| Crystal | Symmetry | Method | Remark | Calculated band gap [eV] |
|---|---|---|---|---|
| terbium hexaboride (TbB<sub>6</sub>) | No. 221 | r²SCAN | 4f levels left out | 0.00 |